Computed values

Crystal, Symmetry, System, Theory, Remark, Highest zone-center phonon frequency [cm⁻¹]
AlGa2P3, I-4m2, 6 GPa, PBEsol, without LO-TO splitting, 475